First-principles data

Formula  Symmetry  Functional  Result
MnCuAl2  P4/mmm  r²SCAN  plasma frequency ωp 4.63 eV; r.m.s. Fermi speed 6.01 ×10⁵ m/s; λ × ρ0 14.5 ×10⁻¹⁶ Ω m²; min. plasma freq. 4.46 eV; largest principal plasma frequency 4.71 eV; best-axis ρλ 14.3 ×10⁻¹⁶ Ω m²
Pd₆CuAl  P4/mmm, tetragonal  r²SCAN  plasma frequency ωp 5.80 eV; r.m.s. Fermi speed 4.47 ×10⁵ m/s; λ × ρ0 7.87 ×10⁻¹⁶ Ω m²; min. plasma freq. 5.78 eV; largest principal plasma frequency 5.81 eV; best-axis ρλ 7.83 ×10⁻¹⁶ Ω m²
Ag₅Au₄In  C2/m, monoclinic  r²SCAN  plasma frequency ωp 7.32 eV; r.m.s. Fermi speed 11.7 ×10⁵ m/s; λ × ρ0 11.2 ×10⁻¹⁶ Ω m²; min. plasma freq. 6.68 eV; largest principal plasma frequency 7.73 eV; best-axis ρλ 10.3 ×10⁻¹⁶ Ω m²
ScTi2Mo  P4/mmm  r²SCAN  plasma frequency ωp 3.48 eV; r.m.s. Fermi speed 3.16 ×10⁵ m/s; λ × ρ0 13.3 ×10⁻¹⁶ Ω m²; min. plasma freq. 3.13 eV; largest principal plasma frequency 3.64 eV; best-axis ρλ 11.9 ×10⁻¹⁶ Ω m²
KPuTeCl₂  Cmcm, orthorhombic  r2SCAN+rVV10  plasma frequency ωp 0.37 eV; r.m.s. Fermi speed 2.07 ×10⁵ m/s; min. plasma freq. 0.02 eV; largest principal plasma frequency 0.52 eV; best-axis ρλ 559 ×10⁻¹⁶ Ω m²; spin polarization P of the electric current 100 %
Ra₂LuPoO₆  Fm3̄m, cubic  r²SCAN  plasma frequency ωp 2.40 eV; r.m.s. Fermi speed 3.56 ×10⁵ m/s; λ × ρ0 31.1 ×10⁻¹⁶ Ω m²
CaCu₂Sb₂  I4/mmm, tetragonal  r²SCAN  plasma frequency ωp 4.19 eV; r.m.s. Fermi speed 5.80 ×10⁵ m/s; λ × ρ0 17.5 ×10⁻¹⁶ Ω m²; min. plasma freq. 4.02 eV; largest principal plasma frequency 4.51 eV; best-axis ρλ 14.2 ×10⁻¹⁶ Ω m²
CoRhGaAl  F4̄3m, cubic  r²SCAN  plasma frequency ωp 4.69 eV; r.m.s. Fermi speed 6.55 ×10⁵ m/s; λ × ρ0 15.5 ×10⁻¹⁶ Ω m²
Mg₃ZrCu₄  R3̄m, rhombohedral  r²SCAN  plasma frequency ωp 4.45 eV; r.m.s. Fermi speed 5.32 ×10⁵ m/s; λ × ρ0 15.0 ×10⁻¹⁶ Ω m²; min. plasma freq. 3.99 eV; largest principal plasma frequency 5.25 eV; best-axis ρλ 11.2 ×10⁻¹⁶ Ω m²
TaRh₂Zn  Fm3̄m, cubic  r²SCAN  plasma frequency ωp 3.90 eV; r.m.s. Fermi speed 3.54 ×10⁵ m/s; λ × ρ0 12.4 ×10⁻¹⁶ Ω m²
Ti3Nb2B6  Cmmm  r²SCAN  plasma frequency ωp 4.06 eV; r.m.s. Fermi speed 4.52 ×10⁵ m/s; λ × ρ0 14.7 ×10⁻¹⁶ Ω m²; min. plasma freq. 2.94 eV; largest principal plasma frequency 5.51 eV; best-axis ρλ 8.08 ×10⁻¹⁶ Ω m²
NiPd₁₄Cu  Amm2, orthorhombic  r²SCAN  plasma frequency ωp 4.79 eV; r.m.s. Fermi speed 3.57 ×10⁵ m/s; λ × ρ0 9.82 ×10⁻¹⁶ Ω m²; min. plasma freq. 4.08 eV; largest principal plasma frequency 5.28 eV; best-axis ρλ 8.20 ×10⁻¹⁶ Ω m²
Ta₅Ru₆Al  Immm, orthorhombic  r²SCAN  plasma frequency ωp 3.35 eV; r.m.s. Fermi speed 3.22 ×10⁵ m/s; λ × ρ0 15.4 ×10⁻¹⁶ Ω m²; min. plasma freq. 2.76 eV; largest principal plasma frequency 4.25 eV; best-axis ρλ 9.31 ×10⁻¹⁶ Ω m²
La₂RuRhP₂O₂  P4̄m2, tetragonal  r²SCAN  plasma frequency ωp 2.78 eV; r.m.s. Fermi speed 5.88 ×10⁵ m/s; λ × ρ0 37.4 ×10⁻¹⁶ Ω m²; min. plasma freq. 0.29 eV; largest principal plasma frequency 3.39 eV; best-axis ρλ 25.1 ×10⁻¹⁶ Ω m²
Ta3MoS8  Cm  r2SCAN+rVV10  plasma frequency ωp 1.37 eV; r.m.s. Fermi speed 2.50 ×10⁵ m/s; λ × ρ0 71.2 ×10⁻¹⁶ Ω m²; min. plasma freq. 0.13 eV; largest principal plasma frequency 1.86 eV; best-axis ρλ 39.3 ×10⁻¹⁶ Ω m²
Zn28In  I-43m  r²SCAN  plasma frequency ωp 7.92 eV; r.m.s. Fermi speed 11.6 ×10⁵ m/s; λ × ρ0 9.67 ×10⁻¹⁶ Ω m²
Ba₂NiPaO₆  Fm3̄m, cubic  r2SCAN+U  plasma frequency ωp 2.34 eV; r.m.s. Fermi speed 4.05 ×10⁵ m/s; λ × ρ0 37.2 ×10⁻¹⁶ Ω m²; spin polarization P of the electric current 100 %
Sc₂CoAl₃  P6₃/mmc, hexagonal  r²SCAN  plasma frequency ωp 1.85 eV; r.m.s. Fermi speed 3.34 ×10⁵ m/s; λ × ρ0 51.9 ×10⁻¹⁶ Ω m²; min. plasma freq. 1.62 eV; largest principal plasma frequency 2.24 eV; best-axis ρλ 36.2 ×10⁻¹⁶ Ω m²
La₂Ni₄Sn₃Ge  P4̄m2, tetragonal  r²SCAN  plasma frequency ωp 4.23 eV; r.m.s. Fermi speed 4.55 ×10⁵ m/s; λ × ρ0 13.0 ×10⁻¹⁶ Ω m²; min. plasma freq. 3.30 eV; largest principal plasma frequency 4.63 eV; best-axis ρλ 10.9 ×10⁻¹⁶ Ω m²
La₂Ir₄GaAs₃  P4̄m2, tetragonal  r²SCAN  plasma frequency ωp 3.37 eV; r.m.s. Fermi speed 3.72 ×10⁵ m/s; λ × ρ0 17.5 ×10⁻¹⁶ Ω m²; min. plasma freq. 2.45 eV; largest principal plasma frequency 3.74 eV; best-axis ρλ 14.6 ×10⁻¹⁶ Ω m²
PdGeAs4  P21/c  r²SCAN  plasma frequency ωp 2.77 eV; r.m.s. Fermi speed 5.49 ×10⁵ m/s; λ × ρ0 39.9 ×10⁻¹⁶ Ω m²; min. plasma freq. 2.22 eV; largest principal plasma frequency 3.38 eV; best-axis ρλ 28.6 ×10⁻¹⁶ Ω m²
CrNi14Al  P4/mmm  r²SCAN  plasma frequency ωp 4.03 eV; r.m.s. Fermi speed 2.75 ×10⁵ m/s; λ × ρ0 10.8 ×10⁻¹⁶ Ω m²; min. plasma freq. 3.34 eV; largest principal plasma frequency 4.33 eV; best-axis ρλ 9.70 ×10⁻¹⁶ Ω m²
Sr₂Zn₃Ga₂  C2/m, monoclinic  r²SCAN  plasma frequency ωp 3.99 eV; r.m.s. Fermi speed 5.06 ×10⁵ m/s; λ × ρ0 17.5 ×10⁻¹⁶ Ω m²; min. plasma freq. 2.53 eV; largest principal plasma frequency 5.15 eV; best-axis ρλ 11.9 ×10⁻¹⁶ Ω m²
Ag₃MnCr₂Se₆  C2/m, monoclinic  r²SCAN  plasma frequency ωp 1.71 eV; r.m.s. Fermi speed 2.92 ×10⁵ m/s; λ × ρ0 52.8 ×10⁻¹⁶ Ω m²; min. plasma freq. 1.39 eV; largest principal plasma frequency 2.12 eV; best-axis ρλ 35.7 ×10⁻¹⁶ Ω m²